DFT results

1T-MnO2 (P-3m1) by r²SCAN+U+rVV10 => cell volume (3 atoms) 31.41 Å³, volume per atom 10.47 Å³